First-principles data

Compound & Symmetry & System & Method & Calculated band gap [eV] \\
\hline
Cs3Ag3Bi2 & Cmce & - & HSE06 & 1.45 \\
CdPb3Se2Te2 & R3m & - & HSE06 & 1.03 \\
tetragonal O8 Ta1 Ti2 Y1 & I-4m2 & lattice parameters set to LaTi₂TaO₈ values & DD-r²SCANH & 4.85 \\
tetragonal Ga1 Hf2 O6 Rb1 & P4/mmm & at a pressure of 10 GPa & r2SCAN & 2.28 \\
rhombohedral Ca1 Cu1 O12 P3 Ti1 & R3c & - & HSE06 & 2.21 \\
(11-20) hexagonal Co1 Ni3 surface & P-6m2 & 4.9 Å thin film & r2SCAN & 0.00 \\
cubic Cd1 Cu3 Fe4 O12 & Im-3 & - & HSE06 & 0.00 \\
triclinic F8 Ga1 Zn2 & P-1 & - & HSE06 & 0.35 \\
monoclinic Cd2 Pb2 S3 Te1 & Pm & under uniaxial strain of +4.5% in the [010] direction, other dimensions fixed & HSE06 & 1.73 \\
Na15Pb4 & I-43d & - & r2SCAN & 0.00 \\
tetragonal Li1 N1 Sr2 Te1 & P4/mmm & - & HSE06 & 0.96 \\
monoclinic Al2 Ga1 In1 Sb4 & Cm & - & r2SCAN & 0.72 \\
tetragonal Au1 Cs1 Se2 & P4/mbm & at a pressure of 1.5 GPa & evGW0@r²SCAN & 2.21 \\
CaPt2GaSi & P4/nmm & - & HSE12s & 0.00 \\
Ga2NAs & P-4m2 & - & PBEsol & 0.00 \\
triclinic Fe2 Li5 Mn3 O10 & P-1 & - & HSE06 & 2.92 \\